First-principles data

Formula  Space group  Case  measured  Method  Remark  Result
trigonal Bi2UO6  P-3m1  (0001) in-plane biaxial strain of +3%  -  r2SCAN meta-GGA  -  static dielectric constant 51.1
monoclinic HfBaSi2O7  C2  -  -  r2SCAN meta-GGA  -  energy above hull 80 meV/atom; cohesive energy 6.71 eV/atom; density 5.47 g/cm³; formation energy with spin-orbit coupling -3.284 eV/atom
orthorhombic Zn3BeS2TeSe  Amm2  -  -  r2SCAN meta-GGA  -  mean distance from Te to its 4 nearest neighbours 2.513 Å
C15H11ClO2  P21  -  -  r2SCAN+rVV10  -  mean electron effective mass 4.50 m_e
tetragonal Pt2NiSc  I4/mmm  -  -  r2SCAN meta-GGA  -  calculated band gap with spin-orbit coupling 0.00 eV
orthorhombic IrW2B2  Immm  -  -  r2SCAN meta-GGA  -  electrons per atom (filled shells, W 5d) 4.9; band centre from the Fermi level (filled shells, W 5d) -3.88 eV; electrons per atom (filled shells, Ir 5d) 7.8; band centre from the Fermi level (filled shells, Ir 5d) -4.54 eV; electrons per atom (filled shells, B 2p) 2.6; band centre from the Fermi level (filled shells, B 2p) -5.76 eV
triclinic C10H12Br2CuN4O2  P-1  at 4 GPa  -  PET-OMat-S+D3(BJ) (machine-learned potential)  -  lowest optical phonon at the zone centre (negative if imaginary) 51.39 cm⁻¹
CuIn2PSe2  I-4m2  -  -  r2SCAN+rVV10  -  mean on site force constant (Cu) 60 N/m; mean on site force constant (In) 141 N/m; mean on site force constant (P) 167 N/m; mean on site force constant (Se) 131 N/m
monoclinic HfThO4  C2/c  (010)-oriented surface  -  r2SCAN meta-GGA  about 0.8 eV less on a face of like energy  surface semilocal ionisation energy 7.59 eV; surface semilocal electron affinity 2.41 eV
monoclinic PbSnBeMgAs4  C2  ordered, space group C2  -  MACE-MPA-0 (machine-learned potential)  -  shear modulus (Hill average) 19.86 GPa; Young's modulus (Hill average) 53.30 GPa; highest zone-centre vibration of the computed cell 496.9 cm⁻¹; energy relative to the I-4 order -7.469 meV/atom; Poisson's ratio (Hill average) 0.342; longitudinal speed of sound in a polycrystal 3.959 km/s
tetragonal MnRbCl3  P4/mbm  up-up-down spin configuration  MnRbCl3 (phase not stated): ordered moment = 4.2 μB (for Mn, 4.2 K, from (102) magnetic line, neutron diffraction)  DFT-LDA  -  largest spin moment on one atom 4.495 μB; energy relative to the parallel start -53.67 meV per Mn atom
orthorhombic La2Te  Cmcm  -  -  r2SCAN+rVV10  -  field gradient Vzz (Te) -4.34 ×10²¹ V/m²; field gradient's asymmetry (Te) 0.30